rhombohedral perovskite LAO / MACE-MPA-0+D3(BJ) (machine-learned potential) / volume of the conventional unit cell (hexagonal axes, Z = 6): 328.3 Å³
KLi2Sb (space group R3m) / GGA-PBEsol / volume of the conventional unit cell (hexagonal axes): 352.9 Å³ / number of formula units Z: 3
Mg4MnPd15 (space group P4/mmm) / r²SCAN / volume of the conventional unit cell: 302.6 Å³ / number of formula units Z: 1
C2 Cr1 Mg1 O6 (space group P2₁/c) / r2SCAN+U+rVV10 / volume of the conventional unit cell (20 atoms): 192.0 Å³
barium iridium boride (BaIrB) (space group Cmce) / r²SCAN / volume of the conventional unit cell (Z = 8): 517.4 Å³
Ru-Zn compound RuZn₅ (space group Immm) / r²SCAN / volume of the conventional unit cell: 163.1 Å³ / number of atoms in the cell: 12 / volume per atom: 13.59 Å³
thorium nitride fluoride (space group P4/nmm) / HSE / volume of the conventional unit cell (Z = 2): 95.82 Å³ / volume per atom: 15.97 Å³
lead ruthenium oxide (PbRuO₃) (space group P2₁/m) / rVV10 / volume of the conventional unit cell: 136.4 Å³ / number of atoms in the cell: 10
Ge12 Si3 Sn1 (space group P3m1) / SCAN / volume of the conventional unit cell: 367.7 Å³ / number of atoms in the cell: 16
Li-Ce-Sn compound LiCeSn₂ (space group Cmcm) / PET-OMat-S (machine-learned potential) / volume of the conventional unit cell: 394.9 Å³ / number of atoms in the cell: 16 / volume per atom: 24.68 Å³
Co1 Cu2 S4 Si1 (space group Pc) / r²SCAN (remark: not the ground state) / volume of the conventional unit cell: 281.9 Å³ / number of atoms in the cell: 16
C3 Mo1 Nb1 Si1 (space group P3m1) / r²SCAN / volume of the conventional unit cell (Z = 2): 150.2 Å³
Al2PN (space group P-4m2) / GGA-PBEsol / volume of the conventional unit cell (Z = 1): 59.31 Å³
SnGe2SiO8 (space group C2/m) / B3LYP / volume of the conventional unit cell (24 atoms): 233.8 Å³
Cr-Mn-Fe compound CrMn₂Fe (space group Fm-3m) / PET-OMat-S (machine-learned potential) / volume of the conventional unit cell: 185.8 Å³ / number of atoms in the cell: 16
Hf-Zn-Cd-Ga compound Hf₃ZnCd₂Ga₆ (space group C2/m) / PET-OMat-S (machine-learned potential) / volume of the conventional unit cell: 430.3 Å³ / number of atoms in the cell: 24